SrSnP2O8 [C2/m] / MACE-MPA-0 (machine-learned potential) / cell volume: 335.4 Å³ / number of formula units Z: 2 / volume per atom: 13.97 Å³
Al2Si2Y [P-3m1] / PET-OMat-S (machine-learned potential) / unit cell volume (5 atoms): 100.7 Å³
CaIrRh3Y [R3m] / PBEsol / unit cell volume (hexagonal axes): 310.6 Å³ / number of atoms in the cell: 18
CSi7 [Pmm2] / PBE / cell volume V: 140.0 Å³ / number of atoms in the cell: 8